## ScZnAl2 (space group Ama2)
r2SCAN meta-GGA results
Fermi-level density of states: 0.35 per eV per atom

## Sc₄PdPt₂Ga (space group R3̄m, rhombohedral)
HISS results
calculated E_g: 0.00 eV

## MoRu₆Al₅ (space group Immm, orthorhombic)
r2SCAN meta-GGA results
shear modulus G: 123 GPa
E: 314 GPa
Poisson's coefficient ν: 0.28
ρ: 8.57 g/cm3
modulus of hydrostatic compression: 236 GPa
universal anisotropy: 0.00

## Cu₂BeGeSe₄ (space group I4̄2m, tetragonal)
r2SCAN meta-GGA results
mean Bader atomic volume of copper: 14.7 Å^3
mean Bader atomic volume of beryllium: 2.5 Å^3
mean Bader atomic volume of germanium: 16.5 Å^3
mean Bader atomic volume of selenium: 28.5 Å^3

## CaB₂C₂ (space group I4/mcm, tetragonal), conduction-band electrons
HSE06 + SOC results
S (600 K, doping 1e+18 cm⁻³): -590 μV/K
S (600 K, doping 1e+19 cm⁻³): -392 μV/K
S (600 K, doping 1e+20 cm⁻³): -204 μV/K
S (600 K, doping 1e+21 cm⁻³): -73 μV/K

## Ba₃SrSn₂ (space group Ibam, orthorhombic)
r2SCAN meta-GGA results
rms vibrational amplitude of Sn in the a direction at 298 K: 0.139 Å
rms displacement of Sn along the b axis at 298 K: 0.118 Å
298 K rms displacement ⟨u_c²⟩^(1/2) of tin atoms: 0.138 Å

## Cs2CaZnBi2 (space group Ibam)
r²SCAN+rVV10 results
mean Bader atomic volume of cesium: 43.3 Å^3
mean Bader atomic volume of calcium: 16.6 Å^3
mean Bader atomic volume of zinc: 20.9 Å^3
mean Bader atomic volume of bismuth: 55.1 Å^3

## ScMnCu₄Ga₂ (space group P4/mmm, tetragonal)
r2SCAN meta-GGA results
remark: metallic, and in good metals electrons carry most of the heat
ratio of bulk to shear moduli (K/G): 2.59
speed of sound (longitudinal): 4.96 km/s
transverse sound velocity: 2.50 km/s
mean sound speed: 2.80 km/s
θ_D: 349 K
theoretical minimum κ_L: 0.97 W m-1 K-1

## Cu₁₄ZnIn (space group P4/mmm, tetragonal)
r²SCAN-L results
DOS near E_F (about ±0.4 eV): 0.295 states/eV per atom

## KGeH (space group P2₁/m, monoclinic)
r²SCAN+rVV10 results
hole density-of-states effective mass: 2.4 m₀
300 K effective density of valence-band states N_V: 9.3e+19 cm⁻³
energy separation between the two highest valence bands: 0.62 eV

## Y₆Cu₅Ga (space group Cmmm, orthorhombic)
r2SCAN meta-GGA results
spectral width of the hyperbolic regime: 0.00 eV
mean imaginary part of the interband dielectric function from 800 to 2500 nm: 34

## VIr₅Ga₄ (space group P4/mmm, tetragonal)
r2SCAN meta-GGA results
3d-projected electron count per V site in the occupied bands: 3.8
occupied V 3d band center relative to the Fermi level: -2.42 eV
5d-projected electron count per Ir site in the occupied bands: 8.1
occupied Ir 5d band center relative to the Fermi level: -3.37 eV
4s-projected electron count per Ga site in the occupied bands: 1.0
occupied Ga 4s band center relative to the Fermi level: -8.50 eV